| Crystal | Space group | System | Functional | Remark | Result |
|---|---|---|---|---|---|
| monoclinic Al<sub>2</sub>SrO<sub>4</sub> | P2<sub>1</sub> | - | r2SCAN+rVV10 | - | density 3.60 g/cm³; energy above competing phases -1 meV/atom; cohesive energy 6.33 eV/atom |
| tetragonal HfTi<sub>2</sub>SrO<sub>6</sub> | P4/mmm | under 6 GPa | optB88-vdW | - | density of states within about 0.2 eV of the Fermi level 0.466 states/eV per atom |
| orthorhombic Al<sub>7</sub>In<sub>8</sub>ScZn<sub>8</sub>O<sub>32</sub> | Fmm2 | (131) surface plane | r²SCAN | - | surface energy 1.44 J/m2 |
| triclinic Cr<sub>8</sub>O<sub>21</sub> | P-1 | - | r2SCAN+U shifted to the HSE06 gap | - | refractive index at 589 nm (at 34° from b) 2.35; refractive index at 589 nm (at 24° from c) 2.41; refractive index at 589 nm (at 15° from a) 2.44 |
| monoclinic ZrRb<sub>2</sub>Cl<sub>4</sub>Br<sub>2</sub> | C2/m | - | optPBE-vdW | doubtful | hole mass (harmonic mean over directions) 2.973 m_e |
| NaLiPaTe₃ | Cmcm | - | r2SCAN+rVV10 | - | field gradient Vzz (Na) 0.28 ×10²¹ V/m²; field gradient's asymmetry (Na) 0.79; quadrupole coupling size (Na) 0.715 MHz; highest NQR line (Na) 0.393 MHz; field gradient Vzz (Li) -0.022 ×10²¹ V/m²; field gradient's asymmetry (Li) 0.36 |
| Ge<sub>2</sub>Sb<sub>2</sub>Te<sub>5</sub>(0001)/InP(111)B stack | - | - | r2SCAN+rVV10 | - | work of separation 0.436 J/m²; shortest distance across 3.15 Å; interface dipole -0.442 eV |
| tetragonal Ir<sub>2</sub>NiHf | P4/mmm | - | r²SCAN | - | elastic constant (C11) 406 GPa; elastic constant (C12) 170 GPa; elastic constant (C13) 207 GPa; elastic constant (C33) 383 GPa; elastic constant (C44) 170 GPa; elastic constant (C66) 179 GPa |
| BaAl(BO3)F2 | P-62c | - | r²SCAN | signs depend on the cell's orientation | Pockels coefficient (r11) -1.18 pm/V |
| monoclinic HfYCa<sub>2</sub>As<sub>4</sub> | P2/m | - | r²SCAN | - | mean interband ε2 from 800 to 2500 nm 13 |
| Pd3Se2 | R32 | - | r2SCAN with the coupling to phonons | - | Sommerfeld coefficient γ in r2SCAN, with any correction for spin-orbit coupling 5.43 mJ/(mol K²) |
| monoclinic Ag<sub>5</sub>YSr<sub>2</sub>S<sub>6</sub> | C2/m | - | r²SCAN | - | electron mass (along b) 0.35 m_e; electron mass (at 5° from [10−1]) 0.40 m_e; electron mass (at 16° from [101]) 1.2 m_e |